HfTiN (Cmmm, No. 65) by r²SCAN -> energy above hull 19 meV/atom, cohesive energy 6.67 eV/atom, states at Fermi level 0.42 per eV per atom, unenhanced Sommerfeld coefficient 2.97 mJ/(mol K²), density 9.64 g/cm³, formation energy with spin-orbit coupling -1.394 eV/atom
Mg6RuGa2 (P-62m) by r²SCAN -> energy above hull 61 meV/atom, cohesive energy 2.58 eV/atom, states at Fermi level 0.28 per eV per atom, unenhanced Sommerfeld coefficient 5.94 mJ/(mol K²), density 3.83 g/cm³
ScTi5Ru6 (Immm) by r²SCAN -> energy above hull 4 meV/atom, cohesive energy 6.24 eV/atom, states at Fermi level 0.23 per eV per atom, unenhanced Sommerfeld coefficient 6.6 mJ/(mol K²), density 8.38 g/cm³
BaRhPtBi2 (P21/m) by r²SCAN+rVV10 -> energy above hull 5 meV/atom, cohesive energy 4.46 eV/atom, states at Fermi level 0.56 per eV per atom, unenhanced Sommerfeld coefficient 6.65 mJ/(mol K²), density 11.15 g/cm³, formation energy with spin-orbit coupling -0.549 eV/atom
Sr₂CaSiO (P4/mmm, No. 123) by r²SCAN -> energy above hull 60 meV/atom, cohesive energy 4.14 eV/atom, states at Fermi level 0.009 per eV per atom, unenhanced Sommerfeld coefficient 0.10 mJ/(mol K²), density 3.60 g/cm³
GdNb₂N₄ (Cmcm, No. 63) by r²SCAN -> energy above hull 0.0 meV/atom, cohesive energy 6.57 eV/atom, states at Fermi level 0.15 per eV per atom, unenhanced Sommerfeld coefficient 2.52 mJ/(mol K²), density 7.98 g/cm³
Zr₆TaZn₅ (Immm, No. 71) by r²SCAN -> energy above hull 48 meV/atom, cohesive energy 4.34 eV/atom, states at Fermi level 0.96 per eV per atom, unenhanced Sommerfeld coefficient 27.1 mJ/(mol K²), density 7.77 g/cm³, formation energy with spin-orbit coupling -0.221 eV/atom
FeAlGe (P4/nmm, No. 129) by r²SCAN -> energy above hull 64 meV/atom, cohesive energy 4.14 eV/atom, states at Fermi level 0.25 per eV per atom, unenhanced Sommerfeld coefficient 1.74 mJ/(mol K²), density 5.92 g/cm³
CeBi2O4Br (P4/mmm) by r²SCAN+U -> energy above hull 0.0 meV/atom, states at Fermi level 0.25 per eV per atom, unenhanced Sommerfeld coefficient 4.80 mJ/(mol K²), density 8.01 g/cm³, states at Fermi level with spin-orbit coupling 0.29 per eV per atom
Ba₂Au₆GaSi (Fm3̄m, No. 225) by r²SCAN -> energy above hull 92 meV/atom, cohesive energy 3.74 eV/atom, states at Fermi level 0.25 per eV per atom, unenhanced Sommerfeld coefficient 5.9 mJ/(mol K²), density 10.44 g/cm³, formation energy with spin-orbit coupling -0.513 eV/atom
Nb₂Rh₅Ga (Pbam, No. 55) by r²SCAN -> energy above hull 0.0 meV/atom, cohesive energy 6.01 eV/atom, states at Fermi level 0.18 per eV per atom, unenhanced Sommerfeld coefficient 3.44 mJ/(mol K²), density 10.96 g/cm³
RhIr3Ga4 (P4/mmm) by r²SCAN -> energy above hull 5 meV/atom, cohesive energy 5.28 eV/atom, states at Fermi level 0.34 per eV per atom, unenhanced Sommerfeld coefficient 6.40 mJ/(mol K²), density 14.44 g/cm³, formation energy with spin-orbit coupling -0.488 eV/atom
NbPd₉Sb₂ (P4/mmm, No. 123) by r²SCAN -> energy above hull 58 meV/atom, cohesive energy 4.41 eV/atom, states at Fermi level 0.68 per eV per atom, unenhanced Sommerfeld coefficient 19.2 mJ/(mol K²), density 11.19 g/cm³, formation energy with spin-orbit coupling -0.371 eV/atom
NiNb₄S₈ (P6₃/mmc, No. 194) by r²SCAN -> energy above hull 0.0 meV/atom, cohesive energy 5.36 eV/atom, states at Fermi level 0.31 per eV per atom, unenhanced Sommerfeld coefficient 9.6 mJ/(mol K²), density 4.91 g/cm³
Ti₆Pd₅Ge (Cmmm, No. 65) by r²SCAN -> energy above hull 66 meV/atom, cohesive energy 4.92 eV/atom, states at Fermi level 0.74 per eV per atom, unenhanced Sommerfeld coefficient 20.9 mJ/(mol K²), density 7.95 g/cm³
La₄RuAu (C2/c, No. 15) by r²SCAN -> energy above hull 42 meV/atom, cohesive energy 4.70 eV/atom, states at Fermi level 0.96 per eV per atom, unenhanced Sommerfeld coefficient 13.56 mJ/(mol K²), density 7.90 g/cm³, formation energy with spin-orbit coupling -0.468 eV/atom
CsNpI₆ (R3̄m, No. 166) by r²SCAN+rVV10 -> energy above hull 91 meV/atom, cohesive energy 2.91 eV/atom, states at Fermi level 0.36 per eV per atom, unenhanced Sommerfeld coefficient 6.88 mJ/(mol K²), density 5.11 g/cm³, formation energy with spin-orbit coupling -1.107 eV/atom
TaCoGa (P6̄m2, No. 187) by r²SCAN -> energy above hull 154 meV/atom, cohesive energy 5.37 eV/atom, states at Fermi level 0.54 per eV per atom, unenhanced Sommerfeld coefficient 3.81 mJ/(mol K²), density 12.22 g/cm³, formation energy with spin-orbit coupling -0.200 eV/atom
Ti₅PdZn₆ (Immm, No. 71) by r²SCAN -> energy above hull 64 meV/atom, cohesive energy 3.30 eV/atom, states at Fermi level 0.52 per eV per atom, unenhanced Sommerfeld coefficient 14.8 mJ/(mol K²), density 6.76 g/cm³
Mn₆Zn₂CN (P4/mmm, No. 123) by r²SCAN -> energy above hull 0.0 meV/atom, cohesive energy 3.72 eV/atom, states at Fermi level 0.36 per eV per atom, unenhanced Sommerfeld coefficient 8.5 mJ/(mol K²), density 6.45 g/cm³
NiPdGe₂ (Pmc2₁, No. 26) by r²SCAN -> energy above hull 12 meV/atom, cohesive energy 4.46 eV/atom, states at Fermi level 0.27 per eV per atom, unenhanced Sommerfeld coefficient 2.60 mJ/(mol K²), density 8.76 g/cm³
Mg3Pt3CuZn2 (P-62m) by r²SCAN -> energy above hull 77 meV/atom, cohesive energy 3.81 eV/atom, states at Fermi level 0.26 per eV per atom, unenhanced Sommerfeld coefficient 5.58 mJ/(mol K²), density 10.64 g/cm³, formation energy with spin-orbit coupling -0.563 eV/atom
CuAl (Pmmn) by r²SCAN -> energy above hull 83 meV/atom, cohesive energy 3.90 eV/atom, states at Fermi level 0.18 per eV per atom, unenhanced Sommerfeld coefficient 0.86 mJ/(mol K²), density 5.70 g/cm³; vs expt.: CuAl (body-centered orthorhombic): density = 5.13 g/cm³
Y₂FeAgC (P4/mmm, No. 123) by r²SCAN -> energy above hull 0.0 meV/atom, cohesive energy 5.02 eV/atom, states at Fermi level 0.39 per eV per atom, unenhanced Sommerfeld coefficient 4.60 mJ/(mol K²), density 6.26 g/cm³
Ca₂PtCuAl₄ (Amm2, No. 38) by r²SCAN -> energy above hull 3 meV/atom, cohesive energy 4.16 eV/atom, states at Fermi level 0.39 per eV per atom, unenhanced Sommerfeld coefficient 7.44 mJ/(mol K²), density 4.75 g/cm³, formation energy with spin-orbit coupling -0.642 eV/atom
NiGa₃ (Pnma, No. 62) by r²SCAN -> energy above hull 70 meV/atom, cohesive energy 3.50 eV/atom, states at Fermi level 0.28 per eV per atom, unenhanced Sommerfeld coefficient 2.64 mJ/(mol K²), density 7.59 g/cm³
NbFeCo₂ (P4/mmm, No. 123) by r²SCAN -> energy above hull 147 meV/atom, cohesive energy 5.16 eV/atom, states at Fermi level 0.51 per eV per atom, unenhanced Sommerfeld coefficient 4.84 mJ/(mol K²), density 8.42 g/cm³
Sc₅Ag₃ (P6₃/mcm, No. 193) by r²SCAN -> energy above hull 70 meV/atom, cohesive energy 3.74 eV/atom, states at Fermi level 1.31 per eV per atom, unenhanced Sommerfeld coefficient 24.72 mJ/(mol K²), density 5.33 g/cm³
Hf₄RhCu₃ (Pmmm, No. 47) by r²SCAN -> energy above hull 65 meV/atom, cohesive energy 5.63 eV/atom, states at Fermi level 0.84 per eV per atom, unenhanced Sommerfeld coefficient 15.84 mJ/(mol K²), density 12.43 g/cm³, formation energy with spin-orbit coupling -0.308 eV/atom
TiMnSi (P6̄2m, No. 189) by r²SCAN -> energy above hull 0.0 meV/atom, cohesive energy 4.86 eV/atom, states at Fermi level 0.44 per eV per atom, unenhanced Sommerfeld coefficient 3.09 mJ/(mol K²), density 5.08 g/cm³
LaHfNi₁₀ (Pmmm, No. 47) by r²SCAN -> energy above hull 38 meV/atom, cohesive energy 4.98 eV/atom, states at Fermi level 0.71 per eV per atom, unenhanced Sommerfeld coefficient 20.2 mJ/(mol K²), density 9.50 g/cm³, formation energy with spin-orbit coupling -0.246 eV/atom
ZrNiPt₂ (P4/mmm, No. 123) by r²SCAN -> energy above hull 24 meV/atom, cohesive energy 6.34 eV/atom, states at Fermi level 0.18 per eV per atom, unenhanced Sommerfeld coefficient 1.72 mJ/(mol K²), density 14.72 g/cm³, formation energy with spin-orbit coupling -0.894 eV/atom